Computed values

formula, space group, functional, remark, undoped Seebeck coefficient at 900 K in the density-of-states scattering model [μV/K]
ThSe3, P2_1/m, r2SCAN + SOC, "The undoped crystal's own electrons and holes change the coefficient by 10 μV/K or more up to 10¹⁸ per cm³ at 900 K, and the second set's often at heavier doping and lower temperature too. Those values hang on the gap, and on giving electrons and holes the same relaxation time. r2SCAN usually makes a gap too narrow. HSE06 gives these bands a gap of 2.04 eV", -837